DFT results

We ran DFT-r2SCAN on Al3Pt5 [Cmmm] and found that its unit-cell volume (Z = 2) is 232.8 Å³.